First-principles data

Crystal  Symmetry  Method  Result
HgIn2Te2  C2/m  r2SCAN+rVV10  unit cell volume 361.3 Å³; number of formula units Z 2; volume per atom 36.13 Å³
orthorhombic RhCo4  Immm  MACE-MPA-0 (machine-learned potential)  unit cell volume (10 atoms) 117.9 Å³